{"formula": "BaCo4As12", "sg": "No. 204", "xc": "r²SCAN", "on-site magnetic moment m_Co [μ_B]": 0.57}